First-principles data

r²SCAN gives RuNb3 (Pm-3n, cubic) a cell volume per atom of 17.0 A^3/atom.

r2SCAN+rVV10 gives C15H11ClN4 (P-1, triclinic) a mean atoms-in-molecules (AIM) charge on C of 0.22 e, a mean atoms-in-molecules (AIM) charge on H of 0.10 e, a mean atoms-in-molecules (AIM) charge on N of -1.05 e and a mean atoms-in-molecules (AIM) charge on Cl of -0.26 e.

HSE06 predicts that TaTl2KBr8 (P-1, triclinic) has a calculated E_g (monolayer) of 1.94 eV.

r²SCAN gives Al9NiCa (P6_3/mmc, hexagonal) a critical temperature T_c (Coulomb pseudopotential μ* = 0.10) of 0.29 K and a critical temperature T_c (Coulomb pseudopotential μ* = 0.16) of 0.00 K.

HSE06 predicts that a (10-10) slab of Rb2Mo3O12Se (P6_3, hexagonal) (outermost layer O (out of MoO4), subsurface a half layer of Se, O, MoO3 (out of MoO4) and MoO2, from the bulk band edges) has a surface ionization potential of 7.99 eV.

evGW0@r2SCAN predicts that Zn2SeS (Pmc2_1, orthorhombic) has a calculated smallest valence-to-conduction band gap at the same k-point of 3.186 eV and a median optical transition energy E_med of 7.408 eV.

PBEsol gives Zn2RuTi3 (P4/mmm, tetragonal) (uniaxial [001] strain of +3%) a density of states within about 0.2 eV of the Fermi energy of 0.484 states/eV per atom, a strain energy E_s of 3.272 meV per atom and a uniaxial stress σ (positive in tension) of 2.493 GPa.

r²SCAN predicts that SnPtMg (Pnma, orthorhombic) has an interband part of Im ε(ω) at a photon energy of 3 eV of 15 and an interband part of Im ε(ω) at a photon energy of 5 eV of 6.1.

r2SCAN + SOC gives TiRhMnS4 (Cm, monoclinic) a magnetocrystalline anisotropy constant of 0.079 MJ/m³, a MAE of 0.060 meV per magnetic atom, a μ₀H_K of 0.51 T, a magnetic hardness parameter √(K/(μ₀M_s²)) of 0.81, a theoretical limit of the magnetic energy product (BH)_max of 30 kJ/m³ and a spin part of the magnetisation of 0.39 T.

r²SCAN gives the Sc/SiGe (110) interface an interfacial energy of -2.76 J/m2.

vdW-DF-cx predicts that Sc2VPO8 (P2/c) (2 + 2 superlattice) (remark: doubtful: it includes the strain energy of another functional's geometry) has a formation energy of -3.10 eV/atom.

r2SCAN+D3(BJ) predicts that C12H14N4O6Zn (P-1, triclinic) (under an applied pressure of 2 GPa) (remark: doubtful) has a hole effective mass (harmonic mean over directions) of 2.400 m0.

HSE06 predicts that SnZnCu2Te3Se (P1, triclinic) has a calculated bandgap energy of 0.78 eV.

HSE06 predicts that the As(B)–As(B) center in c-boron arsenide (remark: at or just beyond a band edge in HSE06) has a charge-state transition level (0/−1) referenced to the VBM of 1.91 eV and a charge-state transition level (0/−1) under the CBM of -0.08 eV.

r2SCAN + SOC predicts that mobile electrons in Mg2CaF6 (C2/m, monoclinic) has a S (900 K, doping 1e+18 cm⁻³) of -568 uV/K, a S (900 K, doping 1e+19 cm⁻³) of -371 uV/K and a S (900 K, doping 1e+20 cm⁻³) of -184 uV/K.

r2SCAN + SOC gives RhFe3Sc2 (P6_3/mmc, hexagonal) a spin part of the magnetisation of 0.82 T.